Calculated properties

NbRhAl$_2$ (No. 123) by PBEsol+DMFT -> Sommerfeld constant 3.592 mJ/(mol K²)